Hf2GeSb3 [P-4m2] by HSE06 => unit cell volume (Z = 1) 132.6 Å³
Ba2GeSe4 [P2_1/m, no. 11] by r²SCAN-L => volume of the unit cell 438.1 Å³, number of atoms in the cell 14
SnSi [Cm] by r²SCAN+D3(BJ) => unit cell volume 319.8 Å³, number of atoms in the cell 12
BiSbSeTe2 [C2/m, no. 12] by PBE+D3(BJ) => unit cell volume 615.4 Å³, number of atoms in the cell 20
Pb2CdSSe2 [P-3m1, no. 164] by PET-OMat-S (machine-learned potential) => unit cell volume 161.1 Å³, number of atoms in the cell 6, volume per atom 26.85 Å³
cubic perovskite PbZrO3 by RPBE => volume of the unit cell 74.79 Å³, number of formula units Z 1
HfTi3O8 [P2/m, no. 10] by SevenNet-l3i5 (machine-learned potential) => cell volume 134.3 Å³, number of formula units Z 1
YScInN3 [Imm2] by PBE => volume of the conventional unit cell 157.6 Å³, number of formula units Z 2